First-principles data

When La4Au3Sn intermetallic in Pmm2 is calculated with r²SCAN, the principal EFG component V_zz at the Sn site is -7.66 ×10²¹ V/m² and the EFG asymmetry (Sn) is 0.51.